First-principles data

Crystal; Space group; Case; Functional; Remark; Result
Ba2 O3 Zn1; C2/c, #15; F atom occupying an O lattice site, site 8f at 0.18 0.33 0.87, in the growth that favours it most; r2SCAN with HSE06 band edges; -; "formation energy in the +1 charge state with the Fermi level at the valence band maximum -1.83 eV; formation energy in the -1 charge state with the Fermi level at the valence band maximum 5.53 eV"
Cl6 Cs1 La1 Na2; R3, #146; -; PET-OMAD-S (machine-learned potential); -; "modulus of rigidity (Hill average) 6.71 GPa; Hill-averaged Young's modulus 17.54 GPa; second-order elastic constant C11 24.02 GPa; second-order elastic constant C12 10.98 GPa; second-order elastic constant C13 10.81 GPa; second-order elastic constant C33 23.29 GPa"
Br9 Nb3 Tl2; C2/m, #12; at 300 K; r2SCAN+rVV10; -; "lattice thermal conductivity 0.39 W/(m K); k_L (no isotope scattering) 0.39 W/(m K); lattice thermal conductivity including grain-boundary scattering (100 nm grains) 0.33 W/(m K); thermal diffusivity α (lattice only) 0.28 mm²/s; constant-volume heat capacity 1.39 MJ/(m³ K); heat-capacity-weighted relative anharmonic linewidth (% of phonon frequency) 3.0"
Hg3 O6 S1; P3121, #152; -; HSE06; -; computed E_g (monolayer) 2.43 eV
ordered Ga0.25Al0.75N; Pm, #6; Fe atom occupying a Ga lattice site; r2SCAN with HSE06 band edges; -; luminescence band width at 300 K for capture of a hole by the defect with charge -1 0.53 eV
HgRu2O6; P-31m; -; r2SCAN; -; "magnitude of C_Q(O) 4.11 MHz; position of the highest-frequency peak in the oxygen NQR spectrum 1.21 MHz"
Sn2S3; P21/m; holes; HSE06 + spin-orbit coupling; -; maximum PF/τ at 900 K 31 ×10¹⁰ W/(m K² s)
interstitial F at the Y3Si5(0001)/Si(111) interface; -; 0.65×10¹⁴ per cm²; r2SCAN; "an idealized interface; this method failed its lab check"; "interfacial segregation energy (Si bulk reference) -3.52 eV; segregation energy E_seg from the Y3Si5 interior -1.01 eV; change in n-type Schottky barrier height (doped − undoped) 0.00 eV"
Cu1 Mg2 Ti1; I4/mmm, #139; -; PET-OMat-S (machine-learned potential); -; ΔE_f 0.0 eV per atom
O8 Pa1 V2 Y1; I-4m2, #119; -; r2SCAN; -; "depth of the other spin channel's band edge below the valence band maximum 3.17 eV; onset of opposite-spin states above the bottom of the conduction band 0.06 eV"
Nb3 Pd2 Ru3; Pmmm, #47; -; r2SCAN; -; "average Bader volume of Nb 13.3 Å³; average Bader volume of Ru 16.4 Å³; average Bader volume of Pd 16.7 Å³"
In2 Mg4 Pt3 Rh3; P4/mmm, #123; 1 + 1 superlattice; rev-vdW-DF2; doubtful: it includes the strain energy of another functional's geometry; ΔE_f -0.6 eV per atom
Mg2ZnP2; P3m1; interstitial H; r2SCAN, against HSE06's band edges; -; "donor ionization energy 0.50 eV; energy separation between the deepest defect level and the nearest band edge 0.50 eV; acceptor level above the VBM 1.15 eV; formation energy of interstitial H⁺ with the Fermi level at the valence band maximum 0.66 eV"
Hf4Pt4InGaSb2; I-4; -; HSE06; -; computed band gap 1.3 eV
La2NiRuO6; P21/c; (010) surface, 8.5 Å film; PBEsol; -; computed band gap 0.0 eV
Cd1 Se3 Zn2; Cc, #9; conduction-band electrons; r2SCAN + spin-orbit coupling; -; "Seebeck coefficient α for a doping density of 1e+18/cm³ at 900 K -370 uV/K; Seebeck coefficient α for a doping density of 1e+19/cm³ at 900 K -186 uV/K; Seebeck coefficient α for a doping density of 1e+20/cm³ at 900 K -64 uV/K"
La3NiCu; C2/m; -; r2SCAN; -; "Ni-site V_zz 6.59 ×10²¹ V/m²; nickel electric field gradient (EFG) asymmetry parameter 0.21; magnitude of C_Q(Ni) 25.8 MHz; position of the highest-frequency peak in the nickel NQR spectrum 13.0 MHz; Cu-site V_zz 5.33 ×10²¹ V/m²; copper electric field gradient (EFG) asymmetry parameter 0.00"
Al1 B5 N6; P3m1, #156; at 10 GPa; DD-RSH-CAM; -; computed band gap 5.5 eV
In4Se3S; Pmn21; -; r2SCAN + spin-orbit coupling; -; "SOC-induced valence-band spin splitting 2 meV; magnitude of the conduction-band spin splitting 0.00 meV"
Au1 K3 Te1; Cmcm, #63; -; DD-r2SCANH with spin-orbit coupling; -; computed band gap 3.0 eV
C10H22Cl2CuN2; C2, #5; -; r2SCAN+rVV10; -; mass per unit volume 1.64 g cm⁻³
Cl6 Na2 Pu1 Tl1; R3, #146; -; r2SCAN+rVV10; -; net spin moment 0.5 μB per atom
C3H12N12O3; P-1; -; r2SCAN+rVV10; -; "DOS effective mass m_d* of the conduction band 15 m_e; effective conduction band density of states (300 K) 1.4e+21 per cm³; energy separation between the two lowest conduction bands 0.00 eV; m_h 17 m_e; hole density-of-states effective mass 14 m_e; effective density of states for holes at T = 300 K 1.3e+21 per cm³"
PbBi7O8Cl8; P4mm; no spin; HSE06+D3; -; ΔE_f -1.3 eV per atom